Calculated properties

PdPb2 (space group I4/mcm, no. 140) was studied in PBE0, where its volume of the unit cell equals 281.6 Å³ and its number of formula units Z equals 4.
Within SevenNet-0 (machine-learned potential), SnGeSi2O8 (space group Amm2) is found to have a volume of the unit cell (48 atoms) of 462.0 Å³.
Within r2SCAN+rVV10, NpOCl4 (space group I4/m, no. 87) is found to have a volume of the unit cell (12 atoms) of 310.4 Å³ and a volume per atom of 25.87 Å³.
ScBe5 (space group P6/mmm, no. 191) was studied in r2SCAN, where its volume of the unit cell (Z = 1) equals 62.46 Å³.
Within PBE, half-Heusler MgCuSb is found to have a volume of the unit cell (Z = 4) of 243.7 Å³ and a volume per atom of 20.31 Å³.
LaInO3 (space group R-3c) was studied in r2SCAN, where its volume of the unit cell (hexagonal axes) equals 422.4 Å³ and its number of formula units Z equals 6.
BaZrO3 (space group R-3, no. 148) was studied in PBEsol, where its volume of the unit cell (hexagonal axes, 30 atoms) equals 483.0 Å³.
Within PBEsol, Fe5Co2Ni (space group Cmm2) is found to have a volume of the unit cell (16 atoms) of 173.8 Å³ and a volume per atom of 10.86 Å³.
Within r2SCAN+SOC, Ta8Ru3Mg (space group P4/mmm, no. 123) is found to have a volume of the unit cell of 203.9 Å³ and a number of formula units Z of 1.
Within r2SCAN, FeRh2Cd (space group Fm-3m, no. 225) is found to have a volume of the unit cell of 236.3 Å³ and a number of atoms in the cell of 16.
Within r2SCAN, LiCuTe (space group F-43m, no. 216) is found to have a volume of the unit cell (Z = 4) of 240.2 Å³ and a volume per atom of 20.02 Å³.
Within r2SCAN, Fe2Al (space group P-3m1, no. 164) is found to have a volume of the unit cell of 36.96 Å³ and a number of formula units Z of 1.
Within vdW-DF3-opt2, HgCdSTe (space group P3m1, no. 156) is found to have a volume of the unit cell of 122.1 Å³, a number of formula units Z of 1 and a volume per atom of 30.52 Å³.
Within r2SCAN, RuMg (space group P-6m2, no. 187) is found to have a volume of the unit cell (2 atoms) of 30.26 Å³ and a volume per atom of 15.13 Å³.
MnO2 (space group I4/m) was studied in HSE06, where its volume of the unit cell (24 atoms) equals 266.2 Å³ and its volume per atom equals 11.09 Å³.
AgInS2 (space group Pmn21, no. 31) was studied in r2SCAN+D3(BJ)-ATM, where its volume of the unit cell (Z = 2) equals 196.9 Å³.